With r2SCAN+rVV10, we obtain for intermetallic HgCd in P4/mmm, tetragonal a net moment of 0.00 μB/formula unit.
With DFT (r2SCAN), we obtain for erbium uranium carbide (Er4UC4) in C2/m, monoclinic (remark: 4f moments left out) a net moment of 0.00 μB/formula unit.
Calculations on Li2P2Se6 in C2/m, monoclinic with r2SCAN+rVV10 yield a net moment of 0.00 μB/formula unit.
Calculations on Cu2HgSnSeS3 in Cm, monoclinic with hybrid DFT (HSE06) yield a net moment of 0.00 μB/formula unit.
With DFT (r2SCAN), we obtain for stannite Cu2HgSnSe4 in I-42m a net moment of 0.00 μB/formula unit.
With HSE06+D3(BJ), we obtain for V2TiS5Te in P3m1, trigonal (remark: another spin order may be lower) a net moment of 2.09 μB/formula unit.
With PBE+U, we obtain for Cs2Cu3FeO4 in Ibam (remark: another spin order may be lower) a net moment of 5.01 μB/formula unit.
Calculations on intermetallic Fe3Au5 in P2/m, monoclinic with DFT (LDA) (remark: another spin order may be lower) yield a net moment of 8.29 μB/formula unit.
With DFT-PBEsol, we obtain for intermetallic Ta4Co in I4/m, tetragonal (remark: doubtful: it relaxed to a cell whose proportions differ from the given one's by over 8%) a net moment of 0.10 μB/formula unit.
With DFT (r2SCAN), we obtain for Al2Sb4O13 in C2/m, monoclinic a net moment of 0.00 μB/formula unit.
Calculations on Au2WSiTe5 in P1 with r2SCAN+rVV10 yield a net moment of 0.00 μB/formula unit.
Calculations on Tl2U2O7 in Imma with DFT (r2SCAN) yield a net moment of 0.00 μB/formula unit.
Calculations on SrCaCoN2 in C2/m with DFT (r2SCAN) yield a net moment of 0.00 μB/formula unit.
With r2SCAN+rVV10, we obtain for Pb3Bi2Te2Se4 in R-3m a net moment of 0.00 μB/formula unit.
Calculations on intermetallic TaV2Os in Fm-3m, cubic with DFT (r2SCAN) yield a net moment of 0.00 μB/formula unit.
With DFT (LDA), we obtain for Fe6BGe2 in P-62m, hexagonal a net moment of 12.28 μB/formula unit.
With HISS, we obtain for gadolinium cobalt silicide (GdCoSi3) in Fmm2, orthorhombic (remark: another spin order may be lower) a net moment of 6.98 μB/formula unit.
With DFT (r2SCAN), we obtain for calcium iridium silicide (CaIrSi3) in I4mm, tetragonal a net moment of 0.00 μB/formula unit.
With r2SCAN+U, we obtain for FeO(OH) in P-1, triclinic a net moment of 0.00 μB/formula unit.
Calculations on U2SbN2 in P-3m1, trigonal with rev-vdW-DF2+SOC (remark: another spin order may be lower) yield a net moment of 2.19 μB/formula unit.
With r2SCAN+rVV10, we obtain for BaPdS2 in Cmcm a net moment of 0.00 μB/formula unit.
With r2SCAN+U, we obtain for lead indium neptunium bromide (PbIn2NpBr8) in P2/m, monoclinic a net moment of 3.0 μB/formula unit.
Calculations on intermetallic Cr2Mn3Ga in P-3m1, trigonal with DFT (r2SCAN) yield a net moment of 4.70 μB/formula unit.
Calculations on Mo2GaC MAX phase with DFT (r2SCAN) yield a net moment of 0.00 μB/formula unit.
With DFT (r2SCAN), we obtain for ZnTi2GeS6 in Cm, monoclinic a net moment of 0.00 μB/formula unit.
Calculations on scandium iron oxide (Sc3Fe2O7) in Cm, monoclinic with PBE+U yield a net moment of 0.00 μB/formula unit.
With r2SCAN+U, we obtain for InVO3 in P4mm a net moment of 0.00 μB/formula unit.
With r2SCAN+rVV10, we obtain for intermetallic IrPdIn2 in P4/mmm, tetragonal a net moment of 0.00 μB/formula unit.
With DFT (r2SCAN), we obtain for lanthanum scandium germanide (La3ScGe3) in Cc, monoclinic (remark: the magnetic order is undecided) a net moment of 0.31 μB/formula unit.
Calculations on strontium manganese arsenide (SrMn2As2) in P-3m1, trigonal with B3LYP (remark: in its own antiferromagnetic order) yield a net moment of 0.00 μB/formula unit.
Calculations on Na2MgSnSe4 in I-42m with r2SCAN+rVV10 yield a net moment of 0.00 μB/formula unit.
Calculations on Na2AgI4 in P63/mmc with DFT (r2SCAN) (remark: the magnetic order is undecided) yield a net moment of 0.00 μB/formula unit.